At the r²SCAN level, rhombohedral Cs4Zn6Ga3AlSnBi12 [R3m] (no spin) shows a D_calc of 7.28 g/cm3 and an E_coh per atom of 2.20 eV/atom.
According to r2SCAN+rVV10, rhombohedral BaSrZnTeO6 [R-3] has a D_calc of 6.33 g/cm3, an energy above the convex hull of competing phases of 31 meV atom⁻¹ and an E_coh per atom of 4.82 eV/atom.
According to r2SCAN+rVV10, hexagonal In2Ta3Se6 [P-6m2] has a D_calc of 8.35 g/cm3, an energy above the convex hull of competing phases of 17 meV atom⁻¹, an E_coh per atom of 5.01 eV/atom and a density of states at the Fermi level of 0.29 per eV per atom.
According to r2SCAN+rVV10, rhombohedral Sb2TeS2 [R-3m] has a D_calc of 5.36 g/cm3 and an E_coh per atom of 3.00 eV/atom.